First-principles data

crystal  space group  functional  result
NdScSb  I4/mmm  r2SCAN+rVV10  mean Bader charge (Nd) 1.20 e; mean Bader charge (Sc) 0.90 e; mean Bader charge (Sb) -2.11 e
silver(I) nitrate phase II  -  r2SCAN meta-GGA  mean Bader charge (Ag) 0.77 e; mean Bader charge (N) 0.88 e; mean Bader charge (O) -0.55 e
RbKPb2Bi2  Imm2  r2SCAN+rVV10  mean Bader charge (Rb) 0.71 e; mean Bader charge (K) 0.76 e; mean Bader charge (Pb) -0.17 e; mean Bader charge (Bi) -0.57 e
hexagonal Sc2MoB6  P6/mmm, no. 191  r2SCAN meta-GGA  mean Bader charge (Sc) 1.56 e; mean Bader charge (Mo) 0.98 e; mean Bader charge (B) -0.68 e
LiTlTiO3  Cmcm  r2SCAN meta-GGA  mean Bader charge (Li) 0.91 e; mean Bader charge (Tl) 0.71 e; mean Bader charge (Ti) 2.22 e; mean Bader charge (O) -1.28 e
orthorhombic Y3Ru2Si3  Cmcm, no. 63  r2SCAN meta-GGA  mean Bader charge (Y) 1.63 e; mean Bader charge (Ru) -1.34 e; mean Bader charge (Si) -0.74 e
trigonal InSb3F18  P-3c1, no. 165  r2SCAN+rVV10  mean Bader charge (In) 2.27 e; mean Bader charge (Sb) 3.39 e; mean Bader charge (F) -0.69 e
tetragonal VAgAl2  P4/mmm, no. 123  r2SCAN meta-GGA  mean Bader charge (V) 0.30 e; mean Bader charge (Ag) -0.68 e; mean Bader charge (Al) 0.19 e